## RbK2Ni2F7 (I4/mmm)
PBE+U results
cell volume V: 360.0 Å³
number of atoms in the cell: 24

## Pb7LaGdTh7Cl48 (P3)
r2SCAN+rVV10 results
volume of the conventional unit cell (64 atoms): 1982 Å³

## K4Ca4BiAs3 (I4mm)
PBEsol results
volume of the unit cell: 824.6 Å³
number of atoms in the cell: 24
volume per atom: 34.36 Å³

## BePbGe2P4 (I-4)
PBEsol results
unit cell volume (Z = 2): 337.2 Å³

## BaZr2O5 (C2/m)
r2SCAN results
cell volume: 732.0 Å³
number of atoms in the cell: 48

## Na2ThTi3O9 (P21/c)
r2SCAN results
conventional cell volume: 676.2 Å³
number of atoms in the cell: 60
volume per atom: 11.27 Å³

## PtCdAg2 (P4mm)
PBEsol results
cell volume V (4 atoms): 66.86 Å³

## Ti2MoPd (P4/mmm)
revTPSS results
unit cell volume: 61.68 Å³
number of atoms in the cell: 4

## K3Na3O2S (Cm)
PBEsol results
volume of the conventional unit cell (Z = 2): 433.0 Å³
volume per atom: 24.05 Å³

## PbW2O7 (Fmm2)
r2SCAN results
cell volume V (Z = 4): 518.4 Å³

## Cr2S3 (chromium(III) sulfide) (C2/m)
r2SCAN results
volume of the conventional unit cell: 353.0 Å³
number of atoms in the cell: 20
volume per atom: 17.65 Å³

## Na2HOI (Pnma)
PBEsol results
cell volume: 479.2 Å³
number of atoms in the cell: 20

## CaPt8Zn23 (P4/mmm)
PBEsol results
unit cell volume: 451.2 Å³
number of atoms in the cell: 32

## Y4Sc3Mg (P-6m2)
PBEsol results
cell volume: 218.5 Å³
number of atoms in the cell: 8

## Y2ZrTe5 (C2/m)
r2SCAN+rVV10 results
volume of the conventional unit cell: 549.0 Å³
number of formula units Z: 2
volume per atom: 34.31 Å³

## VIr3 (Pm-3m)
LDA results
unit-cell volume (Z = 1): 53.44 Å³
volume per atom: 13.36 Å³